Calculated properties

compound  symmetry  theory  direct absorption edge (α = 1 μm⁻¹) [eV]  calculated E_onset − E_g [eV]  direct absorption edge (α = 10 μm⁻¹) [eV]  linear absorption coefficient (direct transitions, 589 nm) [per μm]  η_max of an ideal 0.5 μm thick solar cell (direct transitions only) [%]
C2H5ClCuO4  P21/c  r2SCAN+rVV10 shifted to the HSE06 gap  3.98  0.08  4.84  0.00  0.0